We ran PBEsol on B2 Mn6 Si1 (space group Immm) and found that its cell volume is 334.9 Å³, its number of atoms in the cell is 36 and its volume per atom is 9.303 Å³.
When Ta3NbS8 (space group R3m) is calculated with optPBE-vdW, the cell volume (hexagonal axes, 36 atoms) is 733.1 Å³ and the volume per atom is 20.36 Å³.